We ran r²SCAN on Mg3NiGa3Ge2 (space group P-62m, No. 189) and found that its maximum ρλ over the transport axes is 32.0 ×10⁻¹⁶ Ω m².
We ran PBEsol on LiNO3 (space group R-3c, No. 167) (uniaxially strained by +1.5% along [1-100], zero transverse strain) and found that its frequency of the lowest Γ-point optical mode (negative values denote imaginary frequencies) is 124.6 cm-1, its ⟨ε_∞⟩ is 2.693 and its long-wavelength refractive index n_∞ averaged over polarisation directions is 1.641. When unstrained LiNO3 (trigonal, R-3c) is measured, the refractive index is 1.435 (at 589 nm, least principal value).
We ran r²SCAN on Sc6Zn2CN (space group Fm-3m, No. 225) and found that its plasma energy is 1.78 eV, its RMS Fermi velocity is 1.63 ×10⁵ m/s, its product of electrical resistivity ρ and carrier mean free path λ is 28.9 ×10⁻¹⁶ Ω m² and its transport spin polarization is -92 %.
We ran r2SCAN + SOC on SrFe2O4 (space group P21/c) and found that its magneto-crystalline anisotropy energy density K_MCA is 0.071 MJ/m³ and its E_MCA is 0.022 meV per magnetic atom.
We ran HSE06 on Cs2H2As2O7 (space group C2/c, No. 15) and found that its computed energy band gap is 5.78 eV.
When FeBON (space group Pmc2_1, No. 26) is calculated with r²SCAN, the n(N 2p) per atom summed over filled states is 4.3.
When SeO3 (space group R-3c) is calculated with r2SCAN+rVV10, the crystallographic density D_x is 5.61 g/cm³, the E_compound − E_competing phases is 303 meV/atom and the atomization energy per atom is 3.09 eV/atom. Experiment gives SeO3 (tetragonal, P-421c) a density of 3.44 g/cm³ (298 K).
When Cd and Pr on each other's sites in PrCd2 (space group P6/mmm) (charge: 0) is calculated with r²SCAN, the site-exchange energy for two neighboring atoms is 1.74 eV.